Computed values

When CaLa2SnO6 (#148) is calculated with r2SCAN, the average on-site force constant of Ca is 184 N/m, the average on-site force constant of La is 177 N/m, the average on-site force constant of Sn is 441 N/m and the average on-site force constant of O is 159 N/m.
We ran r2SCAN+rVV10 on Ba2P7Cl (#11) and found that its average on-site force constant of Ba is 59 N/m, its average on-site force constant of P is 186 N/m and its average on-site force constant of Cl is 30 N/m.